DFT results

## CuNbTi₂ in Fm-3m, on the lattice of Ti2NbPd
r2SCAN results
electron-phonon coupling parameter: 0.579
300 K electron mean free path: 2.641 nm